DFT results

Crystal & Space group & System & Functional & Remark & Result \\
\hline
Ba$_3$Au$_2$Al$_2$ & Immm & - & DFT (r2SCAN) & - & CIE 1976 lightness 80; redness (a*) -1; b* (CIELAB color) 12; chroma C* 12 \\
bcc W (100) with a cubic LuRh$_2$ (100) overlayer, lattice match 4 & - & - & r2SCAN+rVV10 & - & interfacial work of separation 5.37 J/m2; shortest nearest-neighbor distance across the interface 2.57 Å; contact potential difference 0.191 eV \\
Na$_2$Cr$_3$Te$_2$Se$_4$ & C2/m & - & DFT (r2SCAN) & - & ρλ figure of merit along the worst transport axis 442 ×10⁻¹⁶ Ω m²; transport spin polarisation 24 % \\
Sr$_3$Mg$_4$Sn$_4$ & Immm & - & DFT (r2SCAN) & - & Fermi-level DOS projected onto Sr 4d orbitals (per eV per Sr atom) 0.17; Fermi-level DOS projected onto Sn 5s orbitals (per eV per Sn atom) 0.013; Fermi-level DOS projected onto Sn 5p orbitals (per eV per Sn atom) 0.15 \\
rhombohedral boron monosulfide & - & fluorine replacing sulfur (F$_{S}$), Δμ at the growth limit of lowest defect ΔH$_f$ & r2SCAN+rVV10 with HSE06 band edges & - & defect formation energy with E$_F$ halfway between the VBM and CBM 3.42 eV \\
Tl$_2$BeBr$_4$ & P2$_1$/m & - & r2SCAN+rVV10 shifted to the HSE06 gap & - & n$_∞$ 2.08; high-frequency dielectric constant 4.31; n at 589 nm 2.15; Δn (long-wavelength limit) 0.041; optical anisotropy Δn (589 nm) 0.045; Abbe value 20 \\
Y$_6$ZnGe$_2$S$_{14}$ & P3 & - & DFT (r2SCAN) & - & powder d$_{eff}$ 1.42 pm/V; largest nonlinear optical coefficient d with fundamental and second harmonic polarised in the same direction 2.02 pm/V; Miller δ 0.007 pm/V \\
MnIBr2 & Cm & - & hybrid DFT (HSE06) & - & largest unsigned sphere-projected magnetic moment among manganese sites 4.18 Bohr magnetons; largest unsigned sphere-projected magnetic moment among iodine sites 0.27 Bohr magnetons \\
HgCN2 & P21/c & (011) surface, ending in Hg over N, C and N & r2SCAN+rVV10 & - & surface LUMO depth below the bulk conduction band minimum 0.14 eV; isotropic surface stress f (tensile positive) -0.2 N/m \\
Zr2RuZn & P4/mmm & - & DFT-PBEsol & - & mean atomic volume 17.4 Å³ per atom \\
cubic Mn$_3$B$_7$O$_{13}$Br & - & - & r2SCAN+U & - & manganese 3d occupation number per atom 5.2; mean energy of the filled manganese 3d states measured from the valence band edge -2.57 eV; boron 2p occupation number per atom 1.1; mean energy of the filled boron 2p states measured from the valence band edge -6.87 eV; oxygen 2p occupation number per atom 5.0; mean energy of the filled oxygen 2p states measured from the valence band edge -4.66 eV \\
I4/mmm Y2BiO2(101) on Imm2 SrSi6N8(010) & - & - & r2SCAN+rVV10 with HSE06 band edges & this method failed a lab check: a barrier's change between two metals on one substrate & n-type Schottky barrier 2.48 eV; p-type Schottky barrier 1.96 eV \\
nickel germanide & P2$_1$3 & - & DFT (r2SCAN) & - & calculated density 8.56 g/cm3; cohesion energy 4.33 eV per atom; DOS at E$_F$ 0.244 per eV per atom \\
rhombohedral KDyS$_2$ (10$\bar{1}$4) with an orthorhombic InOF (101) overlayer & - & - & r2SCAN+rVV10 & - & interfacial work of separation 0.788 J/m2; shortest nearest-neighbor distance across the interface 2.22 Å; interfacial dipole 0.677 eV \\
rubidium magnesium chloride & Pm$\bar{3}$m & biaxially strained by -0.5% in the (110) plane & PET-OMAD-S+D3(BJ) (machine-learned potential) & - & E$_{strained}$ − E$_{unstrained}$ 0.279 meV atom⁻¹; mean in-plane stress (negative in compression) -0.386 GPa \\
Sr$_3$Ni$_6$As$_4$P$_2$ & Immm & - & hybrid DFT (HSE06) & - & calculated bandgap 0.00 eV \\
Bi$_2$MoO$_6$ & I$\bar{4}$2m & - & DFT (r2SCAN) & - & bismuth 6s occupation number per atom 1.8; mean energy of the filled bismuth 6s states measured from the valence band edge -7.96 eV; bismuth 6p occupation number per atom 1.2; mean energy of the filled bismuth 6p states measured from the valence band edge -3.67 eV; molybdenum 4d occupation number per atom 3.4; mean energy of the filled molybdenum 4d states measured from the valence band edge -4.07 eV \\
CsLa$_2$CuSe$_4$ & Cmcm & - & r2SCAN+rVV10 shifted to the HSE06 gap & - & n$_∞$ 2.46; high-frequency dielectric constant 6.05; n at 589 nm 2.66; Δn (long-wavelength limit) 0.122; optical anisotropy Δn (589 nm) 0.199; photon energy hν at the 1 per micron onset of direct absorption 2.93 eV \\
half-Heusler NbRuSb & F$\bar{4}$3m & self-trapped hole (STH) & DFT (r2SCAN) & no self-trapped carrier was found & self-trapping energy E$_{ST}$ 0.00 eV \\
barium yttrium tantalate & Fm$\bar{3}$m & tantalum-on-yttrium antisite defect (Ta$_{Y}$) & r2SCAN with HSE06 band edges & The perfect crystal gains by a distortion that a defect or a carrier set off in another calculation, so it is probably unstable at 0 K, and these numbers are for the undistorted form & (2+/+) charge transition level above the VBM 4.60 eV; (2+/+) charge transition level below the CBM 0.36 eV; (+/-) charge transition level above the VBM 4.79 eV; (+/-) charge transition level below the CBM 0.18 eV \\
KCdAsCl$_6$ & P312 & - & r2SCAN+rVV10 & - & arsenic 4p occupation number per atom 2.2; chlorine 3p occupation number per atom 5.5; mean energy of the filled chlorine 3p states measured from the valence band edge -1.92 eV \\
NiPtBi2 & P-3m1 & - & DFT-PBEsol & - & lowest optical phonon frequency at Γ (imaginary shown as negative) 92.25 1/cm \\
BaCaMgGa & F$\bar{4}$3m & - & DFT (r2SCAN) & - & avg. Bader charge (Ba) 0.93 e; avg. Bader charge (Ca) 1.28 e; avg. Bader charge (Mg) -0.52 e; avg. Bader charge (Ga) -1.68 e \\
Ba$_3$Ir$_2$Ga$_4$ & C2/m & - & DFT (r2SCAN) & - & avg. Bader charge (Ba) 1.17 e; avg. Bader charge (Ir) -1.29 e; avg. Bader charge (Ga) -0.23 e \\